r2SCAN+rVV10 run on C₁₇H₁₁Cl₃N₂O₃ (space group #2) finished: C 2p orbital occupancy per atom = 2.6, band center ε_2p − E_VBM of occupied C states = -5.09 eV, H 1s orbital occupancy per atom = 0.7, band center ε_1s − E_VBM of occupied H states = -5.80 eV, O 2p orbital occupancy per atom = 4.6, band center ε_2p − E_VBM of occupied O states = -3.47 eV
r²SCAN run on MgZr₅ (space group #189) finished: Zr 4d orbital occupancy per atom = 3.2, band center ε_4d − EF of occupied Zr states = -1.22 eV
r2SCAN+rVV10 run on C10H8N14O10 (space group P-1) finished: C 2p orbital occupancy per atom = 2.2, band center ε_2p − E_VBM of occupied C states = -5.70 eV, H 1s orbital occupancy per atom = 0.5, band center ε_1s − E_VBM of occupied H states = -7.67 eV, O 2p orbital occupancy per atom = 4.3, band center ε_2p − E_VBM of occupied O states = -3.82 eV
r²SCAN run on Ta₆MnFe (space group #139) finished: Ta 5d orbital occupancy per atom = 4.0, band center ε_5d − EF of occupied Ta states = -2.18 eV, Mn 3d orbital occupancy per atom = 5.9, band center ε_3d − EF of occupied Mn states = -1.66 eV, Fe 3d orbital occupancy per atom = 6.8, band center ε_3d − EF of occupied Fe states = -2.07 eV
r²SCAN run on Mg13Rh (space group C2/m) finished: Rh 4d orbital occupancy per atom = 9.0, band center ε_4d − EF of occupied Rh states = -2.33 eV
r²SCAN run on Nb₂V₃Ga (space group #166) finished: Ga 4p orbital occupancy per atom = 2.5, band center ε_4p − EF of occupied Ga states = -2.85 eV
r²SCAN run on CaCoN₃ (space group #12) finished: Co 3d orbital occupancy per atom = 7.3, band center ε_3d − E_VBM of occupied Co states = -2.93 eV, N 2p orbital occupancy per atom = 3.6, band center ε_2p − E_VBM of occupied N states = -5.57 eV
r²SCAN run on Co5Ga3Sn2 (space group Cmcm) finished: Co 3d orbital occupancy per atom = 7.9, band center ε_3d − EF of occupied Co states = -2.00 eV, Ga 4s orbital occupancy per atom = 1.2, band center ε_4s − EF of occupied Ga states = -6.83 eV, Ga 4p orbital occupancy per atom = 2.3, band center ε_4p − EF of occupied Ga states = -3.88 eV
r²SCAN run on Fe₄Co₂GeSi (space group #115) finished: Ge 4p orbital occupancy per atom = 3.3, band center ε_4p − EF of occupied Ge states = -4.80 eV, Si 3p orbital occupancy per atom = 3.2, band center ε_3p − EF of occupied Si states = -4.76 eV
r²SCAN run on Mg14MnSb (space group P-6m2) finished: Mn 3d orbital occupancy per atom = 5.6, band center ε_3d − EF of occupied Mn states = -3.47 eV, Sb 5s orbital occupancy per atom = 1.9, band center ε_5s − EF of occupied Sb states = -9.76 eV, Sb 5p orbital occupancy per atom = 4.7, band center ε_5p − EF of occupied Sb states = -3.42 eV
r²SCAN run on Sr8PdAu2 (space group C2/m) finished: Pd 4d orbital occupancy per atom = 9.8, band center ε_4d − EF of occupied Pd states = -3.11 eV, Au 5d orbital occupancy per atom = 9.9, band center ε_5d − EF of occupied Au states = -4.80 eV
r²SCAN run on ZnSnTeO₆ (space group #163) finished: Zn 3d orbital occupancy per atom = 10, band center ε_3d − E_VBM of occupied Zn states = -4.03 eV, Sn 5s orbital occupancy per atom = 0.6, band center ε_5s − E_VBM of occupied Sn states = -6.37 eV, Sn 5p orbital occupancy per atom = 0.9, band center ε_5p − E_VBM of occupied Sn states = -3.88 eV
r²SCAN run on SrTi(AsO₄)₂ (space group #12) finished: O 2p orbital occupancy per atom = 5.0, band center ε_2p − E_VBM of occupied O states = -2.30 eV
r²SCAN run on KNa₂AlO₃ (space group #62) finished: K 3p orbital occupancy per atom = 5.9, band center ε_3p − E_VBM of occupied K states = -12.48 eV, Al 3p orbital occupancy per atom = 0.8, band center ε_3p − E_VBM of occupied Al states = -2.45 eV, O 2p orbital occupancy per atom = 5.3, band center ε_2p − E_VBM of occupied O states = -1.35 eV
r²SCAN run on La2IrAl3 (space group P63/mmc) finished: La 5d orbital occupancy per atom = 2.3, band center ε_5d − EF of occupied La states = -2.50 eV, La 4f orbital occupancy per atom = 0.2, band center ε_4f − EF of occupied La states = -1.70 eV, Ir 5d orbital occupancy per atom = 8.0, band center ε_5d − EF of occupied Ir states = -2.94 eV
r²SCAN run on BaAu₃Ga₄ (space group #123) finished: Ga 4p orbital occupancy per atom = 2.2, band center ε_4p − EF of occupied Ga states = -3.60 eV